Simulation summary

Within r²SCAN+U, Pu2HgLiO8 in Cmmm, No. 65 is found to have a nearest neighbours (Pu–O) of 1.80 Å, a nearest neighbours (Li–O) of 2.00 Å and a nearest neighbours (Hg–O) of 2.02 Å.

Within r²SCAN+U, the (001) face of Fe2Sr3O5 in Immm, No. 71 (O-terminated, with Sr beneath) is found to have a filled surface states above valence top of 0.10 eV and a tensile surface stress averaged over directions of 1.8 N/m.

KCdI2Br in P4/mmm was studied in DFT-r2SCAN, where its formation energy equals -1.3 eV per atom.

Cr3Ge in Pm-3n was studied in CHGNet 0.3.0 (machine-learned potential), where its lowest optical phonon at the zone centre (negative if imaginary) equals 99.55 cm⁻¹.

Within DFT-HSE06, Sr on the Zn site in melt-quenched amorphous InGaZnO$_{4}$ (mean of the individual site values) (remark: this method failed its lab check; a learned potential made the glass; the carrier often lies away from the defect) is found to have a transition level above valence band (+1/0) of 0.65 eV and a transition level below conduction band (+1/0) of 2.04 eV.

Within r²SCAN + spin-orbit coupling, holes in Ag2ZrTeO6 in R-3 is found to have a Seebeck coefficient at 600 K (doping 1e+18 per cm³) of 832 μV/K, a Seebeck coefficient at 600 K (doping 1e+19 per cm³) of 634 μV/K, a Seebeck coefficient at 600 K (doping 1e+20 per cm³) of 436 μV/K and a Seebeck coefficient at 600 K (doping 1e+21 per cm³) of 241 μV/K.

VRaSe3 in Cmc21, No. 36 was studied in r²SCAN + spin-orbit coupling, where its spin magnetisation equals 0.09 T.

Within r²SCAN+rVV10, La2CsCl8 in Cmmm, No. 65 is found to have a nearest neighbours (Cl–Cl) of 2.66 Å, a nearest neighbours (La–Cl) of 2.78 Å and a nearest neighbours (Cs–Cl) of 3.59 Å.

ScAgBi2 in P4/mmm was studied in DFT-r2SCAN, where its reflectance (450 nm) equals 52 %, its reflectance (550 nm) equals 62 %, its reflectance (633 nm) equals 64 % and its reflectance (650 nm) equals 63 %.

Within r²SCAN-L, MgLa3Fe in Pm-3m is found to have a formation energy of 0.0 eV per atom.

Within diffusion Monte Carlo on cohesion (with LDA's fixed nodes, against r²SCAN), sodium chloride in P63/mmc, No. 194 is found to have a correction by diffusion Monte Carlo to the cohesive energy of 0.07 eV per atom.

GaScO3 in C2/c, No. 15 (at a temperature of 300 K) was studied in DFT-r2SCAN, where its lattice thermal conductivity equals 15 W/(m K), its isotopically pure lattice thermal conductivity equals 15 W/(m K), its lattice thermal conductivity in 100 nm grains equals 7.8 W/(m K), its lattice thermal diffusivity equals 5.7 mm²/s, its isochoric heat capacity equals 2.63 MJ/(m³ K) and its heat capacity weighted anharmonic linewidth percent of frequency equals 1.1.

Within DFT-r2SCAN, PuBeBaN3 in P21/m, No. 11 is found to have a sizes of spin moments (with spin-orbit coupling, Pu) of 2.82 μB and a net spin moment (with spin-orbit coupling) of 2.86 μB per formula unit.

The (01-12) face of AuPt2 in P-3m1, No. 164 was studied in DFT-r2SCAN, where its work function equals 5.4 eV.

glassy Si0.78Al0.22O1.351N0.359 was studied in r²SCAN+rVV10 (remark: a learned potential made the glass; this method failed its lab check; its conductivities tend to be low), where its Allen-Feldman thermal conductivity (600 K) equals 1.26 W/(m K).

Within r²SCAN+DMFT at 600 K with a fixed double counting, paramagnetic, FeSn2 in I4/mcm is found to have a paramagnet's gap by DMFT of 0.0 eV, a largest instantaneous local moment along one axis by DMFT of 2.16 μB and a lasting local moment by DMFT of 1.46 μB.

The v_Ca defect in double perovskite Ca2NaIO6 was studied in DFT-HSE06, where its transition level above valence band (+3/+2) equals 0.14 eV, its transition level below conduction band (+3/+2) equals 4.75 eV, its transition level above valence band (+2/+1) equals 0.86 eV and its transition level below conduction band (+2/+1) equals 4.03 eV.

Within r²SCAN+rVV10, the Li_Au defect in AuCo2Sc5 in Fmmm, No. 69 (1/4 substitution) is found to have a substitution energy of 2.6 eV.

Rb3GaSb2 in Ibam was studied in r²SCAN+rVV10, where its elastic constant (C11) equals 18.4 GPa, its elastic constant (C12) equals 11.4 GPa, its elastic constant (C13) equals 6.7 GPa, its elastic constant (C22) equals 29.0 GPa, its elastic constant (C23) equals 9.0 GPa and its elastic constant (C33) equals 36.2 GPa.

Mn3V(PO4)6 in R3 was studied in DFT-HSE06, where its sizes of the largest moments within atomic spheres (Mn) equals 2.63 μB and its sizes of the largest moments within atomic spheres (O) equals 0.13 μB.

Zn6YSr2 in P6/mmm, No. 191 was studied in DFT-r2SCAN, where its nearest neighbours (Zn–Zn) equals 2.55 Å, its nearest neighbours (Y–Zn) equals 3.22 Å and its nearest neighbours (Sr–Zn) equals 3.28 Å.

WMoVSi3C6 in P3m1, No. 156 (superlattice period 1 + 1) was studied in DFT-PBEsol, where its density of states within about 0.4 eV of the Fermi level equals 0.435 states/eV per atom.

Within r²SCAN+rVV10, I-Cu2MoS4 in I-42m is found to have a distance to the next valence band of 0.00 eV.

Within r²SCAN+rVV10, Ba2InBiAs in P21/m is found to have a magnetic moment of 0.1 μB per atom.

The (011) face of WBaS4 in P21/c, No. 14 (S-terminated, with S, Ba, W and S beneath, from the bulk band edges) was studied in DFT-HSE06, where its surface ionization energy equals 6.6 eV.

The v_Mg defect in Bi3Mg3La in R-3, No. 148 (at the defect's most favorable μ limit) was studied in r²SCAN+rVV10 with HSE06 band edges, where its formation energy with Fermi level in mid gap equals 0.93 eV.

Mg2CdSe3 in Cmc21 was studied in HSEsol, where its static dielectric constant equals 7.

Within DFT-r2SCAN, Y5Ag4Zn in P4/mmm is found to have a plasma frequency of 4.17 eV, a rms Fermi velocity of 5.16 ×10⁵ m/s, a resistivity times mean free path of 15.2 ×10⁻¹⁶ Ω m², a lowest plasma frequency of 3.70 eV, a highest plasma frequency of 4.38 eV and a resistivity times mean free path along best axis of 13.5 ×10⁻¹⁶ Ω m².

C14H8Cl2N2O4 in P-1, No. 2 was studied in r²SCAN+rVV10, where its electron effective mass equals 33.00 electron masses.

YNi3ZnAl in P2/m was studied in DFT-r2SCAN, where its elastic constant (C11) equals 220 GPa, its elastic constant (C12) equals 99.5 GPa, its elastic constant (C13) equals 80.3 GPa, its elastic constant (C22) equals 242 GPa, its elastic constant (C23) equals 90.6 GPa and its elastic constant (C33) equals 211 GPa.

The v_Ni^0 defect in FeNi8Ca9O18 in C2/m, No. 12 was studied in r²SCAN+U, where its change of the net moment by a vacancy equals 2 μB.

Within HSE06 + spin-orbit coupling, the junction between Si0.0625Ge0.9375 and Si, pseudomorphic on Si0.375Ge0.625(001) is found to have an electron barrier from the first layer into the second of -0.714 eV, a hole barrier from the first layer into the second of 0.656 eV, a calculated first layer's gap of 0.769 eV and a calculated second layer's gap of 0.711 eV.